{"formula": "lutetium oxybromide", "sg": "P4/nmm", "xc": "DFT (r2SCAN)", "unit cell volume [Å³]": 122.7, "number of formula units Z": 2, "volume per atom [Å³]": 20.45}
{"formula": "BrClCs2I2Mg", "sg": "Immm", "xc": "DFT (r2SCAN)", "volume of the conventional unit cell (Z = 2) [Å³]": 546.9}
{"formula": "Ca2SnIrO6", "sg": "P21/c", "xc": "DFT (r2SCAN)", "cell volume [Å³]": 239.0, "number of atoms in the cell": 20}
{"formula": "Au2Mg7Pt2", "sg": "Imm2", "xc": "DFT (r2SCAN)", "volume of the conventional unit cell [Å³]": 399.7, "number of formula units Z": 2}
{"formula": "BaVF6", "sg": "R-3", "xc": "DFT-PBEsol", "unit cell volume (hexagonal axes, Z = 3) [Å³]": 334.6}
{"formula": "half-Heusler HfNiSi", "xc": "DFT (r2SCAN)", "unit-cell volume [Å³]": 190.3, "number of formula units Z": 4, "volume per atom [Å³]": 15.86}
{"formula": "La3YAu4Pb4", "sg": "C2/m", "xc": "DFT (r2SCAN)", "unit cell volume [Å³]": 647.4, "number of atoms in the cell": 24}
{"formula": "CoNi6Zr", "sg": "P4/mmm", "xc": "DFT (r2SCAN)", "cell volume [Å³]": 94.27, "number of atoms in the cell": 8}